r2SCAN gives CuTa<sub>2</sub>O<sub>6</sub> (P-1) (for T = 300 K) a median v<sub>g</sub> (heat carriers, lowest-κ direction) of 1.5 km s⁻¹ and a median lifetime of phonons carrying heat along the worst-conducting direction of 10 ps.

r2SCAN+U predicts that MnCr<sub>2</sub>F<sub>8</sub> (I-42m) (for T = 300 K) has a median v<sub>g</sub> (heat carriers, lowest-κ direction) of 1.8 km s⁻¹ and a median lifetime of phonons carrying heat along the worst-conducting direction of 4.6 ps.

r2SCAN+rVV10 gives InSnSe (P-3m1) (for T = 300 K) a median group velocity of heat-carrying phonons along the direction of highest thermal conductivity of 1.2 km s⁻¹ and a median τ<sub>ph</sub> (heat carriers, highest-κ direction) of 20 ps.

r2SCAN predicts that GdB3O6 (C2/c) (at 300 K) has a median v<sub>g</sub> (heat carriers, lowest-κ direction) of 2.0 km s⁻¹ and a median lifetime of phonons carrying heat along the worst-conducting direction of 3.2 ps.

r2SCAN predicts that Mg<sub>2</sub>Pd<sub>3</sub>O<sub>8</sub> (C2/m) (for T = 600 K) has a median v<sub>g</sub> (heat carriers, lowest-κ direction) of 2.4 km s⁻¹ and a median lifetime of phonons carrying heat along the worst-conducting direction of 18 ps.

r2SCAN+rVV10 gives Rb<sub>2</sub>Pt<sub>3</sub>S<sub>4</sub> (Fmmm) (for T = 300 K) a median v<sub>g</sub> (heat carriers, lowest-κ direction) of 0.82 km s⁻¹ and a median lifetime of phonons carrying heat along the worst-conducting direction of 14 ps.

r2SCAN+rVV10 predicts that Ba<sub>2</sub>Ca<sub>2</sub>As<sub>2</sub>O (I4/mmm) (for T = 600 K) has a median v<sub>g</sub> (heat carriers, lowest-κ direction) of 1.7 km s⁻¹ and a median lifetime of phonons carrying heat along the worst-conducting direction of 13 ps.

r2SCAN gives NaNbO<sub>2</sub>F<sub>2</sub> (P2<sub>1</sub>/c) (for T = 300 K) a median group velocity of heat-carrying phonons along the direction of highest thermal conductivity of 2.3 km s⁻¹ and a median τ<sub>ph</sub> (heat carriers, highest-κ direction) of 3.1 ps.

r2SCAN predicts that Ca<sub>3</sub>(SeO<sub>4</sub>)(TeO<sub>3</sub>)<sub>2</sub> (P2<sub>1</sub>) (for T = 300 K) has a median group velocity of heat-carrying phonons along the direction of highest thermal conductivity of 1.7 km s⁻¹ and a median τ<sub>ph</sub> (heat carriers, highest-κ direction) of 2.1 ps.

r2SCAN predicts that Ca<sub>4</sub>TbO(BO<sub>3</sub>)<sub>3</sub> (Cm) (for T = 300 K) has a median phonon group velocity (heat-carrying modes) of 2.7 km s⁻¹.

r2SCAN predicts that V<sub>5</sub>Te<sub>4</sub> (C2/m) (for T = 600 K) has a median group velocity of heat-carrying phonons along the direction of highest thermal conductivity of 2.0 km s⁻¹ and a median τ<sub>ph</sub> (heat carriers, highest-κ direction) of 9.2 ps.

r2SCAN+rVV10 predicts that CsBeCrSe<sub>3</sub> (Cmcm) (for T = 600 K) has a median group velocity of heat-carrying phonons along the direction of highest thermal conductivity of 1.6 km s⁻¹ and a median τ<sub>ph</sub> (heat carriers, highest-κ direction) of 2.6 ps.